MgCeRu₂P₂ (P3̄m1, No. 164)
functional: r2SCAN+rVV10
unit-cell volume (6 atoms): 97.22 Å³

aluminum monotelluride (R3m, No. 160)
functional: r2SCAN+rVV10
unit-cell volume (hexagonal axes, Z = 6): 375.5 Å³
volume per atom: 31.29 Å³

iron platinum (Pm3̄m, No. 221)
functional: DFT (PBE)
remark: not the ground state
unit-cell volume (2 atoms): 28.53 Å³

BaSnS3 (Pnma)
functional: r2SCAN+rVV10
unit-cell volume (Z = 4): 488.6 Å³

Al₂B₄SbPAs₄ (Cm, No. 8)
functional: r2SCAN+rVV10
unit-cell volume (24 atoms): 402.7 Å³

AlB5P6 (Amm2)
functional: DFT-LDA
unit-cell volume (Z = 2): 395.3 Å³
volume per atom: 16.47 Å³

Ru₂Co₃Ni₅ (P6̄m2, No. 187)
functional: DFT (PBE)
unit-cell volume (Z = 1): 116.2 Å³
volume per atom: 11.62 Å³

LaRh2As2 (P4/nmm)
functional: PET-OMat-S (machine-learned potential)
unit-cell volume: 188.7 Å³
number of atoms in the cell: 10
volume per atom: 18.87 Å³

Ti2NBr (P-6m2)
functional: PET-OMAD-S (machine-learned potential)
unit-cell volume (Z = 1): 52.91 Å³
volume per atom: 13.23 Å³

Li₂CdBr₄ (I4̄2m, No. 121)
functional: r2SCAN+rVV10
unit-cell volume: 391.6 Å³
number of formula units Z: 2
volume per atom: 27.97 Å³

Mg₈AgBe₇Si₁₆P₃₂ (I4̄, No. 82)
functional: r2SCAN meta-GGA
unit-cell volume (Z = 2): 2429 Å³
volume per atom: 18.98 Å³

AlP₃ (R3̄m, No. 166)
functional: r2SCAN meta-GGA
unit-cell volume (hexagonal axes): 411.0 Å³
number of atoms in the cell: 24

ZnBe₂O₃ (Fdd2, No. 43)
functional: HSE06 hybrid DFT
unit-cell volume: 793.9 Å³
number of formula units Z: 16

Na₃Sr₃SbP₂ (P6̄2m, No. 189)
functional: r2SCAN+rVV10
unit-cell volume: 242.5 Å³
number of atoms in the cell: 9
volume per atom: 26.94 Å³

Cr₂Si (I4/mmm, No. 139)
functional: r2SCAN meta-GGA
unit-cell volume: 70.26 Å³
number of atoms in the cell: 6

MgLuCu2 (Fm-3m)
functional: WC
unit-cell volume (16 atoms): 264.6 Å³

Mg₂CdZn₃O₆ (Cm, No. 8)
functional: DFT (PBEsol)
unit-cell volume (Z = 2): 300.2 Å³

HfTiTe₃ (P2₁/m, No. 11)
functional: PET-OMat-S (machine-learned potential)
unit-cell volume (Z = 2): 264.7 Å³

NbTe₃ (Cmcm, No. 63)
functional: optB86b-vdW
unit-cell volume: 421.9 Å³
number of atoms in the cell: 16
volume per atom: 26.37 Å³

Ga₂S₂Te (Cc, No. 9)
functional: r2SCAN+D3(BJ)
unit-cell volume: 506.6 Å³
number of formula units Z: 4
volume per atom: 25.33 Å³

Sr₂GeAsP (P2₁/m, No. 11)
functional: r2SCAN+rVV10
unit-cell volume: 269.7 Å³
number of formula units Z: 2

Sr₃Os₂O₉ (R3̄m, No. 166)
functional: DFT (PBE)
unit-cell volume (hexagonal axes, Z = 3): 542.2 Å³
volume per atom: 12.91 Å³

osmium sesquisilicide (Pbcn, No. 60)
functional: RPBE
unit-cell volume (40 atoms): 576.8 Å³
volume per atom: 14.42 Å³

PtNi₂Si₄ (R3̄m, No. 166)
functional: mBEEF
unit-cell volume (hexagonal axes, 21 atoms): 279.1 Å³

LuCuSi (P6₃mc, No. 186)
functional: MS0
unit-cell volume: 100.4 Å³
number of formula units Z: 2

Lu₂CoRu₅B₄ (Cmmm, No. 65)
functional: AM05
unit-cell volume: 295.7 Å³
number of atoms in the cell: 24

CsLiBa₂La₄NF₁₅ (Cmmm, No. 65)
functional: r2SCAN+rVV10
unit-cell volume (Z = 4): 1537 Å³
volume per atom: 16.01 Å³

Cu₂HgIn₂S₅ (Cm, No. 8)
functional: r2SCAN meta-GGA
unit-cell volume: 442.8 Å³
number of atoms in the cell: 20

Tb₃Pd₄Ge₄ (Immm, No. 71)
functional: DFT (PBE)
unit-cell volume: 419.8 Å³
number of atoms in the cell: 22

Yb₂RuH₆ (Fm3̄m, No. 225)
functional: r2SCAN+rVV10
unit-cell volume: 355.7 Å³
number of atoms in the cell: 36

Sc₄GeTe₃ (Pm3̄m, No. 221)
functional: MACE-MPA-0 (machine-learned potential)
unit-cell volume: 195.5 Å³
number of atoms in the cell: 8
volume per atom: 24.43 Å³

MnZnS₂ (P4/mmm, No. 123)
functional: DFT-LDA
unit-cell volume: 59.48 Å³
number of formula units Z: 1